GGA-PBEsol gives V3Pd7 (C2/m) (no spin) a calculated Eg of 0.0 eV.

r2SCAN meta-GGA gives AgGe₂SiP₄ (Fmm2, orthorhombic) a reflectance dip wavelength of 650 nm and a reflectance at the dip minimum of 36 %.